DFT results

At the r2SCAN level, HfZr3O8 (space group P-1) shows an α_e of 2.97, a polaron binding energy for electrons of 254 meV, a polaronic electron mass of 4.2 m_0 and a mean polar LO phonon energy of 83 meV.